Computed values

Calculations on Mg₅RhCu₄ (P4/mmm, No. 123) with r2SCAN yield a modulus of elasticity in shear of 44.8 GPa, a Young modulus of 114 GPa, a Poisson ratio (ν) of 0.27, a theoretical density of 5.26 g/cm³, a hydrostatic bulk modulus of 84.4 GPa and a Ranganathan–Ostoja-Starzewski anisotropy index of 1.7.